Computed values

At the PET-MAD-S 1.6 (machine-learned potential) level, Ta₃AlC₂ (P6₃/mmc, #194) shows a conventional cell volume (Z = 2) of 157.8 Å³.
According to DFT-r2SCAN, InBi (P6₃mc, #186) has a cell volume of 154.4 Å³, a number of formula units Z of 2 and a volume per atom of 38.60 Å³.
According to DFT-PBEsol, MgZnTl2F6 (Fm-3m) has a cell volume V of 549.6 Å³ and a number of formula units Z of 4.
According to DFT-HSE06, W₂Ta₃Ni (P4/mmm, #123) has a cell volume of 95.85 Å³ and a number of atoms in the cell of 6.
According to DFT-r2SCAN, CuW₂N₃ (P-3m1, #164) has a unit cell volume of 64.32 Å³ and a number of atoms in the cell of 6.
According to PBE+D3(BJ), TaMoS₄ (P-6m2, #187) has a unit cell volume (6 atoms) of 108.4 Å³.
At the PET-MAD-S 1.6 (machine-learned potential) level, CSi₃ (Fmm2, #42) shows a unit cell volume (Z = 4) of 243.4 Å³ and a volume per atom of 15.21 Å³.
According to DFT-r2SCAN, TiAg₂Zn (I4/mmm, #139) has a cell volume (Z = 2) of 128.6 Å³.
At the DFT-PBEsol level, half-Heusler MgAuSn (F-43m, #216) shows a unit cell volume (12 atoms) of 264.6 Å³.
At the MACE-MPA-0 (machine-learned potential) level, NbTi2MoN4 (P4/mmm) shows a unit cell volume of 80.98 Å³ and a number of atoms in the cell of 8.
According to DFT-r2SCAN, Co₂Ni₂PdSi₁₀ (Imm2, #44) has a cell volume V (Z = 2) of 396.8 Å³ and a volume per atom of 13.23 Å³.
At the r2SCAN+rVV10 level, C₁₃H₂₁Cl₂Ir (P-1, #2) shows a volume of the unit cell of 667.5 Å³ and a number of formula units Z of 2.
According to DFT-r2SCAN, ScBC2 (Amm2) has a volume of the conventional unit cell (Z = 2) of 72.32 Å³.
According to DFT-r2SCAN, KNaTa2O6 (R3m) has a cell volume (hexagonal axes) of 375.3 Å³, a number of atoms in the cell of 30 and a volume per atom of 12.51 Å³.
At the PBE+U level, Tl2MnGaF7 (Imma) shows a cell volume V of 730.8 Å³, a number of atoms in the cell of 44 and a volume per atom of 16.61 Å³.
According to MACE-MPA-0 (machine-learned potential), CuRuFeAl (F-43m, #216) has a volume of the unit cell (Z = 4) of 208.9 Å³.
At the DFT-r2SCAN level, ScMgIrPt (F-43m) shows a cell volume of 256.3 Å³ and a number of formula units Z of 4.
At the r2SCAN+rVV10 level, C26H18Cl6N2O2 (P-1) shows a volume of the conventional unit cell of 624.8 Å³ and a number of atoms in the cell of 54.
At the DFT-PBEsol level, Ni₂Ga₂Al (P-3m1, #164) shows a unit-cell volume of 67.20 Å³ and a number of formula units Z of 1.
According to DFT-r2SCAN, SnGe (P-3m1, #164) has a cell volume V of 116.1 Å³ and a number of formula units Z of 2.
At the DFT-r2SCAN level, Ti₂HfCN₂ (I4/mmm, #139) shows a conventional cell volume of 126.7 Å³ and a number of atoms in the cell of 12.
According to DFT-PBEsol, TaZn₃ (Pm-3m, #221) has a volume of the conventional unit cell of 57.87 Å³ and a number of formula units Z of 1.
According to DFT-PBE, CrTiRu2O8 (P2/m) (remark: doubtful) has a conventional cell volume of 124.9 Å³, a number of atoms in the cell of 12 and a volume per atom of 10.40 Å³.
At the OFR2 level, YNiZn₄ (P-6m2, #187) shows a unit cell volume (6 atoms) of 93.02 Å³ and a volume per atom of 15.50 Å³.
According to DFT-r2SCAN, SOD-ZnO has a conventional cell volume (12 atoms) of 173.8 Å³.
At the rev-vdW-DF2 level, Bi₂Nb₃Te₅ (I-43m, #217) shows a volume of the unit cell (40 atoms) of 992.8 Å³.
At the DFT-PBEsol level, Rb₂WTlF₆ (Fm-3m, #225) shows a unit cell volume of 802.0 Å³ and a number of formula units Z of 4.
According to GFN1-xTB (tight binding), Si5Ge3 (P-43m) has a unit-cell volume of 182.6 Å³ and a number of formula units Z of 1.
According to DFT-PBE, AuAgNi₂In₂ (P-6m2, #187) has a cell volume V (Z = 1) of 102.8 Å³.
At the DFT-r2SCAN level, RaSnF₆ (R-3, #148) shows a cell volume (hexagonal axes) of 370.7 Å³, a number of formula units Z of 3 and a volume per atom of 15.45 Å³.
At the HSEsol level, Zn₃TeSe₂ (Cc, #9) shows a cell volume of 578.6 Å³, a number of atoms in the cell of 24 and a volume per atom of 24.11 Å³.
At the DFT-r2SCAN level, AcC2 (I4/mmm) shows a unit cell volume (6 atoms) of 114.2 Å³.